Calculated properties

Li3Lu(BO3)2 (P-3)
functional: r2SCAN
magnetic moment per formula unit: 0.00 μB

In2SnS4 (Pnma)
functional: r2SCAN
total magnetic moment: 0.00 μB per formula unit

MgPt2Be2 (P4/mbm)
functional: r2SCAN
magnetic moment: 0.00 μB per formula unit

TaV2 (P63/mmc)
functional: r2SCAN
magnetic moment: 0.00 μB/formula unit

Tb2ThC2F2 (R-3m)
functional: r2SCAN
remark: 4f moments left out
magnetic moment per formula unit: 0.00 μB

ilmenite-type LN
functional: r2SCAN
net moment: 0.00 μB/formula unit

KPrCd2S4 (P-3m1)
functional: r2SCAN
remark: 4f moments left out
total magnetization per formula unit: 0.00 μ_B

Sc4ZrN5 (I4/mmm)
functional: r2SCAN
total spin moment per formula unit: 0.00 μB

Co2GaGe (Fm-3m)
functional: WC
total magnetization: 1.15 μB per formula unit

Cr3Nb2WO12 (I41md)
functional: r²SCAN+U
magnetic moment: 10.00 μB per formula unit

YbFe5P3 (Pnma)
functional: r2SCAN
magnetic moment per formula unit: 0.00 μB

Heusler Pd2TiSn
functional: r²SCAN+D3
total spin moment: 0.00 μB per formula unit

Sr3YFeN4 (P-6c2)
functional: r2SCAN
total magnetization per formula unit: 2.96 μ_B

AlSeBr (R3m)
functional: r²SCAN+rVV10
total magnetization: 0.00 μB per formula unit

MgGeAs2 (magnesium germanium arsenide) (I-42d)
functional: HSEsol
magnetic moment per formula unit: 0.00 μB

Fe4Co2B3 (I4/mcm)
functional: r2SCAN
total magnetic moment per formula unit: 12.12 μB

BaGeSiO5 (P21/m)
functional: HSE06
net magnetic moment: 0.00 μB per formula unit

Cu2ZnGeSe2S2 (Pmn21)
functional: HSE06
magnetic moment per formula unit: 0.00 μB

CoPdP (P4/nmm)
functional: PBE
total spin moment per formula unit: 0.00 μB

SnCr3O7 (P21/m)
functional: PBE+U
remark: another spin order may be lower
total magnetic moment: 7.44 μB/formula unit

LiAsP2O7 (P21/c)
functional: r2SCAN
total magnetization per formula unit: 0.00 μ_B

CaRhSi2 (P21/m)
functional: PBEsol
magnetic moment: 0.00 μB/formula unit

Na2Ni3O5 (C2/m)
functional: r²SCAN+U+rVV10
remark: the magnetic order is undecided
net moment: 0.00 μB/formula unit

K2CdOsO6 (Fm-3m)
functional: r2SCAN
total spin moment: 0.00 μB per formula unit